We ran r2SCAN on YBiIrO6 [P-31c] (remark: has imaginary modes; may be too low, without LO-TO splitting) and found that its highest lattice vibrational frequency is 665 cm^-1.